Simulation summary

CrFePt6 in #51, 2 + 2 superlattice by PBEsol+DMFT => largest screened d-shell local moment in the paramagnetic phase 3.457 μB, max. d-shell μ_inst 3.717 μB
MgNi9Sb2 in P4/mmm, neutral Ni-on-Mg antisite, 48-atom cell by PBEsol+DMFT => largest screened d-shell local moment in the paramagnetic phase 0.425 μB, max. d-shell μ_inst 1.049 μB
Ba2Ag2TiSe4S in Cm, on the lattice of Ba2Ag2ZrSe4S by PBEsol+DMFT => largest screened d-shell local moment in the paramagnetic phase 0.121 μB, max. d-shell μ_inst 1.449 μB, quasiparticle mass enhancement 1/Z 1.124
Ni6InO8 in #225 by PBEsol+DMFT => largest screened d-shell local moment in the paramagnetic phase 1.667 μB, max. d-shell μ_inst 1.783 μB
TiMoN in #129, neutral Ti vacancy, 24-atom cell by PBEsol+DMFT => largest screened d-shell local moment in the paramagnetic phase 0.126 μB, max. d-shell μ_inst 1.745 μB
Cs2CrBr6 in #225 by PBEsol+DMFT => largest screened d-shell local moment in the paramagnetic phase 3.152 μB, max. d-shell μ_inst 3.387 μB
Ca3RhCu in #11 by PBEsol+DMFT => largest screened d-shell local moment in the paramagnetic phase 0.019 μB, max. d-shell μ_inst 0.877 μB, quasiparticle mass enhancement 1/Z 1.011
Cr2PtCu in P4/mmm by PBEsol+DMFT (remark: doubtful: the run may have ended in a false, metastable or unconverged electronic or spin state) => largest screened d-shell local moment in the paramagnetic phase 2.684 μB, max. d-shell μ_inst 3.196 μB
Ti2InN in P63/mmc by PBEsol+DMFT => largest screened d-shell local moment in the paramagnetic phase 0.128 μB, max. d-shell μ_inst 1.561 μB, quasiparticle mass enhancement 1/Z 1.204
WC-type MoN in P-6m2, +2.4% shear strain between [11-20] and [0001] by PBEsol+DMFT => largest screened d-shell local moment in the paramagnetic phase 0.076 μB, max. d-shell μ_inst 1.697 μB, quasiparticle mass enhancement 1/Z 1.110
Mg7CuO8 in R-3m, at 10 GPa by PBEsol+DMFT => largest screened d-shell local moment in the paramagnetic phase 0.920 μB, max. d-shell μ_inst 0.960 μB
NbPtIn in #189 by PBEsol+DMFT => largest screened d-shell local moment in the paramagnetic phase 0.211 μB, max. d-shell μ_inst 1.774 μB, quasiparticle mass enhancement 1/Z 1.132
Rh2Al3 in #164 by PBEsol+DMFT => largest screened d-shell local moment in the paramagnetic phase 0.029 μB, max. d-shell μ_inst 1.095 μB, quasiparticle mass enhancement 1/Z 1.044
TaMoAu2 in #65 by PBEsol+DMFT => largest screened d-shell local moment in the paramagnetic phase 0.206 μB, max. d-shell μ_inst 1.773 μB, quasiparticle mass enhancement 1/Z 1.094
Ni4Bi2Sb2As3P in #1 by PBEsol+DMFT => largest screened d-shell local moment in the paramagnetic phase 0.036 μB, max. d-shell μ_inst 1.015 μB, quasiparticle mass enhancement 1/Z 1.100
Rb2VF4 in #139, -1% biaxial strain in the (001) plane by PBEsol+DMFT => largest screened d-shell local moment in the paramagnetic phase 2.981 μB, max. d-shell μ_inst 3.011 μB
Ca2RuAgO6 in R3, neutral Ca vacancy (site 2 of 2), 40-atom cell by PBEsol+DMFT => largest screened d-shell local moment in the paramagnetic phase 0.866 μB, max. d-shell μ_inst 1.831 μB
FePdPt3 in Cm by PBEsol+DMFT => largest screened d-shell local moment in the paramagnetic phase 2.863 μB, max. d-shell μ_inst 3.010 μB
V3Pd in #65 by PBEsol+DMFT => largest screened d-shell local moment in the paramagnetic phase 0.322 μB, max. d-shell μ_inst 1.958 μB, quasiparticle mass enhancement 1/Z 1.319
NaFeP in P4/nmm, at 4.5 GPa by PBEsol+DMFT => largest screened d-shell local moment in the paramagnetic phase 0.218 μB, max. d-shell μ_inst 1.700 μB, quasiparticle mass enhancement 1/Z 1.373
CrRuFe2 in P4/mmm, +1.6% uniaxial strain along [110] by PBEsol+DMFT => largest screened d-shell local moment in the paramagnetic phase 0.705 μB, max. d-shell μ_inst 2.078 μB, quasiparticle mass enhancement 1/Z 1.776
Zr3Co3Zn2Hg in #38 by PBEsol+DMFT => largest screened d-shell local moment in the paramagnetic phase 0.304 μB, max. d-shell μ_inst 1.426 μB, quasiparticle mass enhancement 1/Z 1.284
Ti2Li in I4/mmm by PBEsol+DMFT => largest screened d-shell local moment in the paramagnetic phase 0.103 μB, max. d-shell μ_inst 1.694 μB, quasiparticle mass enhancement 1/Z 1.154
CaF2-type nickel disilicide, +1.2% biaxial strain in the (111) plane by PBEsol+DMFT => largest screened d-shell local moment in the paramagnetic phase 0.000 μB, max. d-shell μ_inst 0.976 μB, quasiparticle mass enhancement 1/Z 1.065
BaSrAgCuO4 in #47 by PBEsol+DMFT => largest screened d-shell local moment in the paramagnetic phase 0.013 μB, max. d-shell μ_inst 0.365 μB, quasiparticle mass enhancement 1/Z 1.003
VS2 in R3m by PBEsol+DMFT => largest screened d-shell local moment in the paramagnetic phase 0.469 μB, max. d-shell μ_inst 1.807 μB, quasiparticle mass enhancement 1/Z 1.484
CV2 in #164, -2% biaxial strain in the (11-20) plane by PBEsol+DMFT => largest screened d-shell local moment in the paramagnetic phase 0.109 μB, max. d-shell μ_inst 1.761 μB, quasiparticle mass enhancement 1/Z 1.191
Au2Co2TeO6 in #12, +4.5% biaxial strain in the (010) plane, other dimensions held by PBEsol+DMFT => largest screened d-shell local moment in the paramagnetic phase 2.890 μB, max. d-shell μ_inst 2.912 μB
TiV2MoN4 in P3m1, Ta substituting for Mo, 1 in 4 by PBEsol+DMFT => largest screened d-shell local moment in the paramagnetic phase 0.369 μB, max. d-shell μ_inst 1.800 μB
ZrIrPdAl in #216 by PBEsol+DMFT => largest screened d-shell local moment in the paramagnetic phase 0.016 μB, max. d-shell μ_inst 0.768 μB, quasiparticle mass enhancement 1/Z 1.010
TiZr5C6 in #12 by PBEsol+DMFT => largest screened d-shell local moment in the paramagnetic phase 0.000 μB, max. d-shell μ_inst 1.472 μB, quasiparticle mass enhancement 1/Z 1.008
TiCoPtGa in #160, Al at the Ga position, 1 in 8 by PBEsol+DMFT => largest screened d-shell local moment in the paramagnetic phase 1.252 μB, max. d-shell μ_inst 1.665 μB